Simulation summary

Calculations on SrCu2BS4 (I-42m) with DFT (r2SCAN) yield a hydrostatic bulk modulus of 72.9 GPa. With hybrid DFT (HSE06), we obtain for LiAgZn2 (Fm-3m) a density of states within about 0.2 eV of the Fermi level of 0.234 states/eV per atom and a mean Fermi velocity of 13.93 10⁵ m/s. Calculations on Y3O4Cl (Cmcm) with DFT (r2SCAN) yield an electron mass (along a) of 0.42 m_e, an electron mass (along c) of 0.57 m_e and an electron mass (along b) of 0.75 m_e. With DFT (r2SCAN), we obtain for NiTaF6 (P4/mmm) (P4/mmm ordered phase, 33% dissimilar pairs) a volume of 16 Å³/atom. Calculations on CaMg4Zn (Pmma) with DFT (r2SCAN) yield a colour CIELAB (L*) of 91, a colour CIELAB (a*) of -1, a colour CIELAB (b*) of 0.00 and a colour CIELAB (C*) of 1. With DFT (r2SCAN), we obtain for BaMgB2O5 (C2) an electron effective mass of 0.54 m_e. With r²SCAN with HSE06 band edges, we obtain for Ge-site Al in LiHo3Ge2O8F2 (C2/c) (remark: 4f levels left out) a transition level above valence band (0/-1) of 1.28 eV and a transition level below conduction band (0/-1) of 4.89 eV. Calculations on MgAg12In6 (R-3) with DFT (r2SCAN) yield a formation energy of 0.0 eV/atom. With hybrid DFT (HSE06), we obtain for the (1 0 3) Ag2CdGeS4 surface (I-42m) (Ag termination above S, from the bulk band edges) a surface ionization energy of 6.2 eV. Calculations on NbW3 (P4/mmm) with DFT (PBEsol) yield a density of states within about 0.2 eV of the Fermi level of 0.386 states/eV per atom, a mean Fermi velocity of 7.967 10⁵ m/s, a shear modulus (Hill average) of 129.0 GPa, a Young's modulus (Hill average) of 336.5 GPa, an elastic constant C11 of 453.4 GPa and an elastic constant C12 of 222.5 GPa. With DFT (r2SCAN), we obtain for Pd12PtCu3 (P4/mmm) a nearest neighbours (Pd–Cu) of 2.71 Å, a nearest neighbours (Pd–Pd) of 2.71 Å and a nearest neighbours (Pd–Pt) of 2.73 Å. Calculations on P2/c NiWO4(120) on Pnnm FeP2(010) with r²SCAN+rVV10 yield a work of separation of 0.77 J/m², a shortest distance across of 1.59 Å and an interface dipole of -0.15 eV. Calculations on O-site N in β-lithium phosphate (4b site (0.21, 0.69, 0.4), under growth conditions most favorable to the defect) with r²SCAN with HSE06 band edges yield a formation energy with Fermi level at valence band top (charge +1) of 0.56 eV, a formation energy with Fermi level at valence band top (charge 0) of 2.07 eV and a formation energy with Fermi level at valence band top (charge -1) of 5.58 eV. Calculations on CaAuPdGe2 (I-4m2) with hybrid DFT (HSE06) (remark: without LO-TO splitting) yield a highest zone-center phonon of 235 cm-1. Calculations on Mo2SiO5 (R32) with hybrid DFT (HSE06) yield a largest atomic moment of 1.23 μB and a magnetisation of 0.00 T. Calculations on Mn4AsP3 (Pmm2) with DFT (r2SCAN) yield a largest spin moment within a sphere of 3.26 μB and a best other order less best altermagnet of -24 meV per magnetic atom. Calculations on CdAlBiTe (R3m) with r²SCAN+rVV10 yield a vibrational free energy (50 K) of 23 meV/atom, a vibrational free energy (100 K) of 16 meV/atom, a vibrational free energy (200 K) of -12 meV/atom, a vibrational free energy (298 K) of -51 meV/atom, a vibrational free energy (600 K) of -215 meV/atom and a vibrational free energy (1000 K) of -491 meV/atom. With DFT (r2SCAN), we obtain for Ca3PdSi3 (Cmcm) a plasma frequency of 1.78 eV, a rms Fermi velocity of 2.96 ×10⁵ m/s, a resistivity times mean free path of 49.5 ×10⁻¹⁶ Ω m², a lowest plasma frequency of 1.07 eV, a highest plasma frequency of 2.29 eV and a resistivity times mean free path along best axis of 31.3 ×10⁻¹⁶ Ω m². Calculations on Hf3Ag (Pm-3n) with DFT (r2SCAN) yield a states at the Fermi level per eV per atom of its element (Hf 5d) of 1.10 and a states at the Fermi level per eV per atom of its element (Ag 4d) of 0.085. Calculations on C9H6Br3F6N3O4S2 (P-1) with r²SCAN+rVV10 yield a theoretical band gap of 3.8 eV. With DFT (PBEsol), we obtain for Al5Ga3P4As4 (Cm) a shear modulus (Hill average) of 40.94 GPa, a Young's modulus (Hill average) of 103.1 GPa, a Poisson's ratio (Hill average) of 0.259, a Vickers hardness (empirical estimate) of 6.182 GPa and a longitudinal speed of sound in a polycrystal of 5.893 km/s. With r²SCAN+U, we obtain for BiNiCrO5 (P-1) a volume of 13 Å³/atom. Calculations on Br-site Te in a sheet of lutetium oxybromide (Te doping level: 12.5%) with DFT (PBEsol) (remark: doubtful) yield a work function of 5.7 eV. With full matrix elements in PBEsol, on HSE06's bands, we obtain for barium polonide (Fm-3m) a hole mobility from full matrix elements of 71 cm²/(V s). Calculations on U3Si (I4/mcm) with r²SCAN+D3 yield a spin moment of U of 0.50 μB. With DFT (PBEsol), we obtain for NbSiC2 (P6_3mc) a formation energy of 0.1 eV/atom. With DFT (r2SCAN), we obtain for Ti2RhC (R-3m) a mean Bader charge (Ti) of 1.56 e, a mean Bader charge (Rh) of -1.17 e and a mean Bader charge (C) of -1.95 e. Calculations on Ag3Cu5 (P2/m) (biaxial ε_∥ = +3%, (001) plane) with M06-SX yield a theoretical band gap of 0.0 eV. With DFT (r2SCAN), we obtain for non-crystalline Si0.8Sr0.2Ox (remark: a learned potential made the glass) a formation energy of -3.000 eV/atom. With DFT (PBEsol), we obtain for ZnCdSe4 (P2_1/c) a hole mass (harmonic mean over directions) of 0.359 m_e. Calculations on NbV2Mo (P4/mmm) with DFT (r2SCAN) yield an interband ε2 (0.5 eV) of 125, an interband ε2 (0.75 eV) of 57, an interband ε2 (1 eV) of 30, an interband ε2 (1.25 eV) of 26, an interband ε2 (1.5 eV) of 27 and an interband ε2 (2 eV) of 29. With DFT (r2SCAN), we obtain for Ba2BiZnO6 (Fm-3m) an absorption of a small sphere in water (400 to 700 nm) of 10 μm²/μm³ and an absorption of a small sphere in water (700 to 1350 nm) of 22 μm²/μm³.